Calculated properties

Crystal & Space group & Functional & Remark & K/μ & Compressional wave velocity [km/s] & Sound velocity v$_T$ (shear mode) [km/s] & Average sound speed v$_{avg}$ [km/s] & Characteristic Debye temperature Θ [K] & Minimum lattice thermal conductivity [W m⁻¹ K⁻¹] \\
\hline
FeGa & #166 & r2SCAN meta-GGA & metallic, and in good metals electrons carry most of the heat & 2.45 & 5.04 & 2.59 & 2.90 & 364 & 1.0 \\
LaNi$_2$Al & #166 & r2SCAN meta-GGA & metallic, and in good metals electrons carry most of the heat & 2.77 & 4.51 & 2.23 & 2.50 & 282 & 0.71 \\